Simulation summary

When Si$_{0.8}$Ge$_{0.12}$P$_{0.08}$O$_{2.04}$ glass is calculated with r2SCAN+rVV10 (remark: a learned potential made the glass; the cells have voids), the electronic dielectric constant is 2.19 and the static dielectric constant is 3.97.
When Ta2MoN3 [P-62c] is calculated with PET-OMat-S (machine-learned potential), the volume is 11.3 Å³ per atom.
We ran r2SCAN+rVV10 on LiAlSiS$_{4}$ [P$\bar{4}$2c] and found that its formation energy is -1.05 eV per atom.
When the TiAl$_{2}$–GaSb (001) interface is calculated with r2SCAN with HSE06 band edges (remark: this method failed its lab check), the electron barrier is 0.34 eV and the hole barrier is 0.19 eV.
We ran MACE-MPA-0 (machine-learned potential) on TaNi$_{2}$P$_{2}$ [P$\bar{3}$m1] and found that its elastic constant C44 is 55.37 GPa, its Poisson's ratio (Hill average) is 0.329, its longitudinal speed of sound in a polycrystal is 5.170 km/s, its transverse speed of sound in a polycrystal is 2.610 km/s and its elastic Debye temperature is 365.5 K.
We ran r2SCAN+rVV10 on a HfSe$_{3}$/PtO$_{2}$ heterobilayer and found that its binding energy is 17.17 meV/Å² and its spacing is 3.054 Å.
When Sc2MgNi2 [P4/mbm] is calculated with r2SCAN, the quadrupole coupling size (Mg) is 9.23 MHz, the highest NQR line (Mg) is 2.77 MHz, the field gradient Vzz (Ni) is 3.54 ×10²¹ V/m², the field gradient's asymmetry (Ni) is 0.58, the quadrupole coupling size (Ni) is 13.9 MHz and the highest NQR line (Ni) is 7.31 MHz.
We ran r2SCAN on Pb$_{5}$ZrTi$_{4}$O$_{15}$ [Cmm2] (remark: signs depend on the cell's orientation) and found that its electrons' part of the Pockels coefficient (r51) is 1.89 pm/V, its electrons' part of the Pockels coefficient (r42) is 1.86 pm/V, its electrons' part of the Pockels coefficient (r13) is 1.78 pm/V, its electrons' part of the Pockels coefficient (r23) is 1.76 pm/V and its electrons' part of the Pockels coefficient (r33) is -0.18 pm/V.
When Ag3PdGaO4 [P4/nmm] is calculated with r2SCAN, the computed band gap is 0.00 eV.
When SrCr(PO$_{4}$)$_{2}$ [P$\bar{1}$] is calculated with r2SCAN+U, the site moments (Cr) is 1.75 μB.
When SmRuGe [P4/nmm] is calculated with r2SCAN, the states at the Fermi level is 0.70 per eV per atom.
When tetragonal NbPd$_{3}$ (112) deposited on trigonal SiO$_{2}$ (10$\bar{1}$0) is calculated with r2SCAN+rVV10, the shortest distance across is 1.87 Å.
We ran Boltzmann equation in r2SCAN on chalcopyrite MgSiAs$_{2}$ [I$\bar{4}$2d] and found that its share of the lattice thermal conductivity that is tunnelling between modes at 300 K by the Boltzmann equation in r2SCAN is 0.61 %, its ratio of the best direction's lattice thermal conductivity to the worst's at 300 K by the Boltzmann equation in r2SCAN is 1.02, its lattice thermal conductivity in its worst direction at 300 K by the Boltzmann equation in r2SCAN is 20.92 W/(m K), its mean width of the phonons, as a share of their frequency, in r2SCAN at 300 K is 0.5 % and its mean lattice thermal conductivity at 300 K by the Boltzmann equation in r2SCAN is 21.06 W/(m K).
We ran r2SCAN+U, scaled to measurement on Ba$_{3}$Sr$_{2}$Ca$_{4}$Mg$_{3}$Si$_{6}$O$_{24}$ [P3] and found that its energy of Mn²⁺'s emission from r2SCAN+U is 1.88 eV.
We ran r2SCAN on Cs2PdI2Cl4 [I4/mmm] and found that its Frohlich binding (hole) is 48 meV and its Frohlich binding (electron) is 24 meV.
When La3NbO7 [Cmcm] is calculated with r2SCAN, the electrons per atom (filled shells, La 5d) is 1.1, the band centre from the valence band top (filled shells, La 5d) is -2.10 eV, the electrons per atom (filled shells, La 4f) is 0.2, the band centre from the valence band top (filled shells, La 4f) is -1.08 eV, the electrons per atom (filled shells, Nb 4d) is 2.5 and the band centre from the valence band top (filled shells, Nb 4d) is -3.41 eV.
We ran r2SCAN+rVV10 on C$_{9}$H$_{14}$N$_{3}$O$_{10}$S$_{3}$Tb [P$\bar{1}$] and found that its electrons per atom (filled shells, N 2p) is 3.6, its band centre from the valence band top (filled shells, N 2p) is -3.55 eV, its electrons per atom (filled shells, H 1s) is 0.5, its band centre from the valence band top (filled shells, H 1s) is -6.03 eV, its electrons per atom (filled shells, Tb 5d) is 1.1 and its band centre from the valence band top (filled shells, Tb 5d) is -4.20 eV.
When ordered Cs$_{0.2}$Rb$_{0.8}$I [R$\bar{3}$m] is calculated with r2SCAN+rVV10, the energy above hull is 9 meV/atom, the cohesive energy is 2.86 eV/atom, the density is 3.67 g/cm³ and the formation energy with spin-orbit coupling is -1.706 eV/atom.
We ran r2SCAN on HfTa$_{3}$C$_{2}$ [P$\bar{3}$m1] and found that its states at the Fermi level is 0.38 per eV per atom.
We ran r2SCAN on MgSn3N4 [I4/mmm] and found that its volume is 12.8 Å³ per atom.
When TiPd3Al [Cmcm] is calculated with r2SCAN (remark: metallic, and in good metals electrons carry most of the heat), the bulk over shear modulus is 4.52, the longitudinal sound speed is 5.06 km/s, the transverse sound speed is 2.09 km/s, the mean sound speed is 2.37 km/s, the Debye temperature is 287 K and the minimum lattice thermal conductivity is 0.85 W/(m K).
We ran MACE-MPA-0 (machine-learned potential) on MgCd$_{2}$ZnS$_{3}$O [Pm] and found that its bulk modulus is 61 GPa.
We ran r2SCAN on ordered Hf$_{0.5}$Zr$_{1.5}$P [I4mm] and found that its resistivity times mean free path, ρλ (along c) is 21.65 10⁻¹⁶ Ω m².
When Ba$_{2}$Au$_{4}$SnGe$_{3}$ [P$\bar{4}$m2] is calculated with r2SCAN, the permittivity at 633 nm (ε1) is -3.2 and the permittivity at 633 nm (ε2) is 12.
When barium vacancy (V$_\text{Ba}$) diffusion in BaZrWO$_{6}$ [P$\bar{3}$1c] (ion charge: 2, path: the easiest) is calculated with HSE06 on a learned potential's paths, the migration barrier is 1.93 eV.
We ran r2SCAN on Y4FeAg [C2/c] and found that its field gradient Vzz (Fe) is -2.05 ×10²¹ V/m², its field gradient's asymmetry (Fe) is 0.11, its field gradient Vzz (Ag) is -5.64 ×10²¹ V/m² and its field gradient's asymmetry (Ag) is 0.35.
When 1L MoTe$_{2}$ supported on Y (0001) is calculated with r2SCAN+rVV10 with HSE06 band edges (remark: this method failed a lab check: a barrier's change between two contacts, against spectra), the electron barrier is 0.703 eV and the hole barrier is 0.673 eV.
We ran r2SCAN on La8MgCu2 [C2/m] and found that its quadrupole coupling size (Cu) is 18.4 MHz and its highest NQR line (Cu) is 9.54 MHz.
When B$_{4}$P$_{3}$N [Imm2] (+2% biaxial strain in the (010) plane) is calculated with rVV10 (remark: without LO-TO splitting), the highest zone-center phonon frequency is 1033 cm⁻¹.
When Sc3NiC4 [Immm] is calculated with r2SCAN, the plasma energy is 2.6 eV, the root mean square Fermi speed is 0.37 ×10⁶ m/s, the coupling weighted logarithmic mean phonon energy is 41 meV, the coupling weighted root mean square phonon energy is 50 meV, the lambda times mean square phonon energy is 680 meV² and the phonon energy below which half of lambda lies is 45 meV.
We ran HSE06 on LiFe(AsO$_{4}$)(OH) [P$\bar{1}$] and found that its sizes of the largest moments within atomic spheres (Fe) is 4.10 μB.
We ran r2SCAN+U on the neutral oxygen vacancy in double perovskite Y$_{2}$CoMnO$_{6}$ (site 4e at 0.15 0.19 0.45, O-rich) and found that its change of net moment is 2 μB.